Computed values

## In2AgI3 (space group #148)
r2SCAN+rVV10 results
volume of the unit cell (hexagonal axes, Z = 9): 1823 Å³